formula	symmetry	case	functional	remark	energy of formation [eV per atom]	observed
CsInTe	Pnma	-	r2SCAN+rVV10	-	-0.8	-
Zn2Hg3S2Te3	Cm	-	DFT (r2SCAN)	-	-0.4	-
NaCl-type lithium iodide	-	-	r2SCAN+D3	-	-1.4	formation enthalpy -270.41 kJ/mol (298.15 K)
YNi3Zn2	P6/mmm	-	MACE-MPA-0 (machine-learned potential)	-	-0.4	-
In5Te6	C2/m	-	r2SCAN+rVV10	-	-0.4	-
CdZnTe2	Cm	-	DFT-PBEsol	-	-0.4	-
La3Si4	Immm	-	DFT (r2SCAN)	-	-0.8	-
Sr2Pd4Ge3As	P-4m2	-	DFT (r2SCAN)	-	-0.7	-
Li2MgSiS4	Pmn21	-	PBE0	-	-1.3	-
Zr3Ir6Fe2Co	C2/m	-	DFT (r2SCAN)	doubtful: the cell isn't fully relaxed	-0.6	-
barium cadmium tantalate	P-3m1	-	DFT (r2SCAN)	-	-3.1	-
ScBi2Se2S2Cl	Cm	-	DFT (LDA)	doubtful: it includes the strain energy of another functional's geometry	-1.1	-
CsUAuS3	Cmcm	-	TM	doubtful: it includes the strain energy of another functional's geometry	-1.2	-
Ag3Bi	P63/mmc	-	DFT (r2SCAN)	-	0.1	-
copper(I) telluride	I4132	spin-paired calculation	r2SCAN+rVV10	-	0.1	Cu2Te (phase not stated): formation enthalpy -0.145 eV/atom (298 K)
Hf3Zr2TaN6	P3m1	-	PET-OMAD-S (machine-learned potential)	-	-1.8	-
SrCaPdGa	Amm2	-	DFT (LDA)	doubtful: it includes the strain energy of another functional's geometry	-0.6	-
PbHgSeTe	Cm	-	DFT (r2SCAN)	-	-0.3	-
TlPbTeBr	R3m	-	PET-OMAD-S (machine-learned potential)	-	-0.6	-
Lu7TiPt16Cu8	P4/mmm	-	DFT (r2SCAN)	-	-0.9	-
brownmillerite-type dicalcium ferrite	-	-	BEEF-vdW	-	-2.2	formation enthalpy -2.4573 eV/atom (298 K)
C4H20N4O6P2Zn	P21/c	-	r2SCAN+rVV10	-	-0.7	-
Fe7Co	I4/mmm	-	DFT (r2SCAN)	-	-0.1	-
TlMgUCl6	P-31c	-	r2SCAN+U	-	-2.0	-
ScFe2Si2	Pbcm	-	DFT (r2SCAN)	-	-0.6	-
SrAu2S2	I41/amd	-	HSEsol	-	-1.0	-
Mo2RhS2Se4	P3m1	-	rVV10	-	-0.4	-
ScPd8Sb2	C2/m	-	DFT (r2SCAN)	-	-0.6	-
Bi5Se5S2	C2/m	-	r2SCAN+rVV10	-	-0.4	-
Mg5MnS6	C2/m	-	DFT (r2SCAN)	-	-1.6	-
Zr3PtPd2Al3	P-62m	-	optB88-vdW	-	-0.9	-
InAlS2	Pnma	-	PET-OMat-S (machine-learned potential)	-	-0.8	-